{"compound": "Mg6CrS8", "space_group": "Fm-3m", "system": "at 300 K", "method": "DFT-r2SCAN", "remark": "metallic, and in good metals electrons carry most of the heat; the lattice part leaves out scattering by electrons, so may be too high", "phonon thermal conductivity (κ_ph) [W m⁻¹ K⁻¹]": 3.8, "lattice contribution to thermal conductivity in the isotopically pure limit [W m⁻¹ K⁻¹]": 3.8, "lattice thermal conductivity κ_L for 100 nm grains [W m⁻¹ K⁻¹]": 2.9, "thermal diffusivity α (lattice only) [mm²/s]": 1.8, "volumetric specific heat at constant volume [MJ/(m³ K)]": 2.05, "heat-capacity-weighted anharmonic phonon linewidth as a percentage of frequency": 2.2}
{"compound": "Au₂BaP₄", "space_group": "Fddd, orthorhombic", "system": "conduction electrons", "method": "r2SCAN+SOC", "remark": "The undoped crystal's own electrons and holes change the coefficient by 10 μV/K or more up to 10¹⁹ per cm³ at 600 K and up to 10²⁰ at 900 K, and the second set's often at heavier doping and lower temperature too. Those values, of which some even have their sign reversed, hang on the gap, and on giving electrons and holes the same relaxation time. r2SCAN usually makes a gap too narrow. HSE06 gives these bands a gap of 0.74 eV", "maximum power factor per unit relaxation time (PF/τ) at 300 K [×10¹⁰ W/(m K² s)]": 15, "maximum power factor per unit relaxation time (PF/τ) at 600 K [×10¹⁰ W/(m K² s)]": 39, "maximum power factor per unit relaxation time (PF/τ) at 900 K [×10¹⁰ W/(m K² s)]": 57}